Calculated properties

Task: estimate the r²SCAN+rVV10 result for Pb$_4$OSe$_3$(110) surface in #221 (remark: perhaps lowered by a distortion).
Answer: surface energy γ 0.2 J m-2

Task: estimate the hybrid DFT (HSE06) result for the (11$\bar{2}$0) facet of Ba-Ca-Pt-Ga compound BaCaPt$_2$Ga$_2$ in #164 (8.8 Å thick layer) (remark: doubtful: it includes the strain energy of another functional's geometry).
Answer: surface energy γ 0.7 J m-2

Task: estimate the r²SCAN+rVV10 result for the (110) facet of ZnBeTe$_2$ (zinc beryllium telluride) in #31 (ZnBeTe$_2$-terminated, with ZnBeTe$_2$ beneath).
Answer: surface energy γ 0.4 J m-2

Task: estimate the DFT (r2SCAN) result for the (011) facet of V$_8$O$_{15}$ (vanadium oxide) in #2 (O-terminated, with O, O, 2 O and V beneath).
Answer: surface energy γ 1.1 J m-2

Q: What does DFT (r2SCAN) give for the (102) surface of Pt5SiSb in P4/mmm?
A: The surface energy γ is 1.1 J m-2.

Q: What does DFT (r2SCAN) give for the (10$\bar{1}$1) facet of NaBaPdH$_3$ (sodium barium palladium hydride) in #194 (terminated by half a plane of Na, with BaH beneath)?
A: The surface energy γ is 0.6 J m-2.

Q: What does hybrid DFT (HSE06) give for the (110) facet of Zr-Ag-Zn compound ZrAgZn$_2$ in #225 (11.3 Å thick layer) (remark: doubtful: it includes the strain energy of another functional's geometry)?
A: The surface energy γ is 1.4 J m-2.

Q: What does DFT (r2SCAN) give for the (110) surface of ZrCoBi in F-43m (ending in ZrCoBi over ZrCoBi)?
A: The surface energy γ is 1.6 J m-2.

Task: estimate the DFT (r2SCAN) result for the (21$\bar{3}$1) facet of hafnium metal (Hf) in #191.
Answer: surface energy γ 2.1 J m-2

Q: What does r²SCAN+SOC give for the (100) facet of La-Ir-In compound LaIr$_2$In$_2$ in #139 (6.4 Å thick layer) (remark: doubtful: it includes the strain energy of another functional's geometry)?
A: The surface energy γ is 1.2 J m-2.

Q: What does hybrid DFT (HSE06) give for the (110) facet of Y-Ni-Au compound Y$_5$NiAu$_4$ in #123 (5.0 Å thick layer) (remark: doubtful: it includes the strain energy of another functional's geometry)?
A: The surface energy γ is 1.0 J m-2.

Q: What does DFT (r2SCAN) give for the (22$\bar{1}$) facet of Ti$_6$In$_2$O (titanium indium oxide) in #12?
A: The surface energy γ is 1.6 J m-2.

Q: What does DFT (r2SCAN) give for the (100) surface of AsClF2 in Ama2?
A: The surface energy γ is 0.1 J m-2.

Q: What does DFT (r2SCAN) give for the (110) facet of La-Pt-Zn compound LaPtZn$_3$ in #63 (Zn-terminated, with La beneath)?
A: The surface energy γ is 1.0 J m-2.

Q: What does DFT (r2SCAN) give for the (010) facet of coesite (silicon(IV) oxide) in #15?
A: The surface energy γ is 1.5 J m-2.
Measurements on SiO2 (amorphous) find a mean surface energy of 0.27 J/m² (surface enthalpy).

Task: estimate the DFT (r2SCAN) result for the (11-1) surface of GeSi2O6 in C2/c.
Answer: surface energy γ 0.7 J m-2

Task: estimate the DFT (r2SCAN) result for the (0001) facet of Be$_3$Si$_2$ (beryllium silicide) in #147.
Answer: surface energy γ 1.1 J m-2

Task: estimate the DFT (r2SCAN) result for the (11$\bar{2}$0) facet of Ba$_2$GaNbO$_6$ (barium gallium niobium oxide) in #164 (remark: may be polar).
Answer: surface energy γ 2.0 J m-2

Q: What does r²SCAN+rVV10 give for the (10$\bar{1}$0) facet of Sr-Mg-Bi compound SrMg$_2$Bi$_2$ in #164 (terminated by half a plane of Sr, with MgBi beneath)?
A: The surface energy γ is 0.8 J m-2.

Task: estimate the r²SCAN+U result for the (310) facet of Hg$_2$Ni$_3$O$_8$ (mercury nickel oxide) in #12 (NM calculation) (remark: may be polar).
Answer: surface energy γ 1.4 J m-2

Q: What does DFT (r2SCAN) give for WSb$_6$O$_{12}$(10$\bar{1}$0) surface in #148?
A: The surface energy γ is 0.1 J m-2.

Q: What does DFT (r2SCAN) give for the (11-20) surface of ZrTi2 in P6/mmm?
A: The surface energy γ is 1.9 J m-2.

Task: estimate the DFT (r2SCAN) result for Gd$_5$Ge$_3$C(0001) surface in #193.
Answer: surface energy γ 0.9 J m-2

Task: estimate the DFT (r2SCAN) result for the (10$\bar{1}$1) facet of TaNbN$_2$ (tantalum niobium nitride) in #187.
Answer: surface energy γ 3.0 J m-2

Task: estimate the DFT-PBEsol result for the (111) facet of Ba-Mg compound Ba$_6$Mg$_{23}$ in #225.
Answer: surface energy γ 0.6 J m-2

Q: What does DFT (r2SCAN) give for η-Zn$_2$Mg(10$\bar{1}$3) surface in #194?
A: The surface energy γ is 1.0 J m-2.

Q: What does DFT (r2SCAN) give for the (100) facet of SrPtSi (strontium platinum silicide) in #198 (Si-terminated, with Sr beneath)?
A: The surface energy γ is 1.3 J m-2.

Q: What does PET-OMat-S (machine-learned potential) give for the (001) facet of Zr-Ir-Zn compound Zr$_2$IrZn in #11 (12.2 Å thick layer)?
A: The surface energy γ is 1.8 J m-2.

Task: estimate the r²SCAN+rVV10 result for the (001) facet of strontium thioindate (SrIn$_2$S$_4$) in #62.
Answer: surface energy γ 0.8 J m-2

Q: What does DFT (r2SCAN) give for the (101) facet of Na-Ca-Pd compound Na$_7$Ca$_2$Pd in #63?
A: The surface energy γ is 0.3 J m-2.

Task: estimate the r²SCAN+U result for the (001) surface of IrV3O9 in C2/c (ending in half a plane of IrO over O).
Answer: surface energy γ 1.2 J m-2

Task: estimate the r²SCAN+D4 result for the (001) facet of CaMgF$_4$ (calcium magnesium fluoride) in #15 (7.8 Å thick layer).
Answer: surface energy γ 0.8 J m-2